First-principles data

At the PET-OMAD-S (machine-learned potential) level, rock salt RbH shows a cell volume V (Z = 4) of 208.9 Å³.
According to r2SCAN+rVV10, monoclinic Ag5PTe6 [C2/m] has a volume of the unit cell of 579.4 Å³, a number of atoms in the cell of 24 and a volume per atom of 24.14 Å³.
According to HSE06, monoclinic Au2Al intermetallic [P2_1/m] has a cell volume (Z = 2) of 102.5 Å³ and a volume per atom of 17.09 Å³.
At the r2SCAN+U level, triclinic KCu2ScAl2Si2O12 [P-1] shows a volume of the conventional unit cell of 250.8 Å³ and a number of formula units Z of 1.
According to GGA-PBEsol, Zn2Hf7O16 [R-3] has a unit cell volume (hexagonal axes, 75 atoms) of 867.1 Å³.
At the r²SCAN level, monoclinic Sm2ZnNiO6 (samarium zinc nickel oxide) [P2_1/c] shows a unit cell volume of 222.6 Å³, a number of atoms in the cell of 20 and a volume per atom of 11.13 Å³.
According to GGA-PBEsol, KBaGa [P-3m1] has a cell volume of 282.9 Å³ and a number of atoms in the cell of 6.
At the r2SCAN+U level, monoclinic Cs2PuO2F4 [C2/m] shows a conventional cell volume of 364.5 Å³ and a number of atoms in the cell of 18.
According to LDA, cubic LiInSi (lithium indium silicide) [F-43m] has a unit cell volume of 229.7 Å³ and a number of formula units Z of 4.
According to r²SCAN, tetragonal Mn8Ga intermetallic [I4/mmm] has a unit-cell volume of 195.5 Å³ and a number of atoms in the cell of 18.
According to r²SCAN, CaSn2Se3 [Immm] has a cell volume of 326.3 Å³ and a number of atoms in the cell of 12.
According to r2SCANh, monoclinic La24ScGa7O48 (lanthanum scandium gallium oxide) [Cm] has a unit cell volume (Z = 2) of 2528 Å³ and a volume per atom of 15.80 Å³.
At the PET-OMat-S (machine-learned potential) level, trigonal CoRuAl intermetallic [P3m1] shows a unit-cell volume (6 atoms) of 80.01 Å³ and a volume per atom of 13.33 Å³.
At the r²SCAN level, tetragonal TaPt10Cu4 intermetallic [I4/m] shows a conventional cell volume (Z = 2) of 434.1 Å³.
At the r²SCAN level, tetragonal MgB2O4 [I4_1/acd] shows a cell volume V (Z = 8) of 844.5 Å³.
At the SevenNet-l3i5 (machine-learned potential) level, tetragonal ZnGdPtGe2 (zinc gadolinium platinum germanide) [I-4m2] shows a unit cell volume of 186.6 Å³ and a number of atoms in the cell of 10.
At the r2SCAN+rVV10 level, GaSi3P4 [P4332] shows a volume of the conventional unit cell (64 atoms) of 1351 Å³.
At the HSEsol level, cubic Cs2InSbBr6 [Fm-3m] shows a cell volume V of 1550 Å³ and a number of atoms in the cell of 40.
According to r²SCAN, trigonal Cd6Ni2Pt intermetallic [P-3m1] has a unit cell volume of 157.2 Å³ and a number of formula units Z of 1.
According to r²SCAN, Y3Mg2Au3Sn [Amm2] has a unit cell volume (18 atoms) of 408.2 Å³.
At the r²SCAN level, orthorhombic CaYAlSi2 (calcium yttrium aluminum silicide) [Pnma] shows a unit cell volume (Z = 4) of 416.0 Å³.
At the PET-MAD-S 1.6 (machine-learned potential) level, Ca2Pt3Zn [R-3m] shows a unit cell volume (hexagonal axes) of 333.2 Å³ and a number of atoms in the cell of 18.
At the r²SCAN level, orthorhombic Na3Ca2NbO6 (sodium calcium niobium oxide) [Fddd] shows a volume of the unit cell (96 atoms) of 1213 Å³ and a volume per atom of 12.64 Å³.
According to GGA-PBEsol, Hf4PdAg [P4/mmm] has a unit-cell volume of 116.3 Å³ and a number of formula units Z of 1.